Computed values

rock-salt LaBi(100) grown on cubic YSe(100)
functional: r²SCAN+rVV10
work of separation: 0.724 J/m²
shortest distance across: 3.21 Å
contact potential: 1.06 eV

cubic ScNiBi(100) grown on hexagonal Ba₄Ta₂O₉(101̄2)
functional: r²SCAN+rVV10
work of separation: 1.03 J/m²
shortest distance across: 1.86 Å
interface dipole: 1.67 eV